Computed values

At the r²SCAN+U level, a (3 3 1) slab of WInO4 (space group Cmmm, No. 65) (top layer O, then InWO2, from the bulk band edges) shows a surface ionization energy of 6.75 eV.
According to r²SCAN+rVV10, the neutral V(Sm) defect in samarium tritelluride (space group Cmcm, No. 63) (Sm-rich) has an energy of formation with atoms fixed at their unrelaxed positions of 6.68 eV.
According to DFT-HSE06, Mo9Ag2Tl2Se11 (space group C2/c, No. 15) has a calculated Eg (direct) of 1.48 eV, a density ρ of 7.40 g/cm^3 and a decomposition energy ΔEd (compound minus competing phases) of 9 meV/atom.
According to DFT-HSE06, ReRb2F6 (space group P-3m1, No. 164) has a calculated bandgap energy of 4.15 eV.
According to DFT-PBEsol, SnZrSc6O2 (space group Cm, No. 8) (remark: without LO-TO splitting) has a highest Γ-point phonon frequency of 487 cm-1.
At the r²SCAN shifted to the HSE06 gap level, Lu5Y3O12 (space group I212121) shows a direct optical absorption onset E_onset at 1 μm⁻¹ of 5.59 eV, a calculated absorption threshold measured from the band-gap energy of 0.05 eV, a direct optical absorption onset E_onset at 10 μm⁻¹ of 6.57 eV, a 589 nm absorption coefficient due to k-conserving transitions of 0.00 per μm and a limiting efficiency of a 0.5-micrometre-thick solar cell based on the direct absorption spectrum of 0.0 %.
According to DFT-r2SCAN, a (2 1 0) slab of RhNbSi (space group Pnma, No. 62) (top layer Si, then Nb) has a surface energy per unit area of 2.42 J/m².
At the SOGGA level, Hg3Zn5S5Se3 (space group P3m1) (+0.5% biaxial strain in the (0001) plane) shows a calculated bandgap energy of 0.00 eV.
At the mTASK level, AlNiTlF6 (space group P312, No. 149) (+2.4% biaxial strain in the (0001) plane) shows a maximum site-projected spin moment of 1.845 μB.
At the r²SCAN+D3(BJ) level, PdHCl6 (space group C2/m, No. 12) shows an average distance from the Cl site to its first coordination shell of 2.054 Å.
According to r²SCAN and r²SCAN+rVV10, kaolinite (Al2Si2O9H4) has a largest electro-optic tensor element rij of 3.01 pm/V, a maximum electro-optic figure of merit n³r of 11.8 pm/V and a maximum n³r/ε with ε along the applied field of 2.31 pm/V.
At the r²SCAN+rVV10 level, Pmc21 AlInN2(010) [wurtzite (10-10)] on P21/c BaO2H2(001), fit 2 shows an ideal work of separation of 1.42 J/m², a shortest interatomic distance across the interface of 1.74 Å and an interface dipole (ID) of 2.75 eV.
At the DFT-HSE06 level, Lu substituting for Y in MgYCu (space group P-62m) (16.7% Lu) shows an average DOS within approximately ±0.4 eV of the Fermi level of 0.663 states/eV per atom.
At the r²SCAN, against HSE06's band edges level, the Fe(Al) defect in chalcopyrite copper aluminum ditelluride shows an energy of the defect's acceptor level (E_VBM = 0) of 0.79 eV and a depth ΔE of the deepest defect level from the closer of Ec and Ev of 0.79 eV.
At the DFT-r2SCAN level, SnTiMg2O6 (space group R3, No. 146) shows an ω_max of 772 cm-1, a highest LO phonon frequency at Γ of 772 cm-1, a centroid of the phonon DOS of 390 cm-1, a θD (from mean phonon frequency) of 749 K, a widest gap in the phonon density of states of 80 cm-1 and a ZPE of 72.6 meV/atom.
According to r²SCAN+rVV10, Li2MgH4 (space group Cmmm) has a density ρ of 1.00 g/cm^3, a decomposition energy ΔEd (compound minus competing phases) of 41 meV/atom and an E_coh of 2.41 eV atom⁻¹.